O24 P6 Ti4 V1 (space group R-3, #148) by r2SCAN+U → Pugh ratio (K/G) 1.91, speed of sound (longitudinal) 8.09 km s⁻¹, S-wave velocity V_S 4.49 km s⁻¹, average sound velocity 5.00 km s⁻¹, Θ_D 640 K, theoretical minimum κ_L 1.8 W m⁻¹ K⁻¹